DFT results

Compound, Symmetry, Theory, Remark, Total spin moment [μB per formula unit]
LaF3, No. 185, r2SCAN, -, 0.00
HfCs4Se4, No. 114, PBE, -, 0.00
In5KS8, No. 12, r2SCAN, -, 0.00
NiCo2, No. 139, r2SCAN, -, 4.45
Hg2MoO4, P21/c, HSE06, -, 0.00
Zn6Gd2Ge3, No. 189, PBE, -, 0.00
Bi2Rb3I6Cl3, No. 164, r²SCAN+rVV10, -, 0.00
Pr2Li7C, No. 129, r²SCAN+rVV10, 4f moments left out, 0.00
K2NaScSb2, Ibam, r2SCAN, -, 0.00
AlSr3O, No. 123, r2SCAN, -, 0.00
CoBaF6, No. 166, r²SCAN+rVV10, other calculations of this phase find no net moment, 5.00
ThBiSb, P4/nmm, r2SCAN, -, 0.00